Calculated properties

Calculations on Ga1 In1 O5 Sn1 in P2/m with HSE06 yield a unit cell volume of 409.6 Å³ and a number of atoms in the cell of 32.
Calculations on Bi1 In1 in F4̄3m with PBE yield a conventional cell volume (8 atoms) of 322.1 Å³.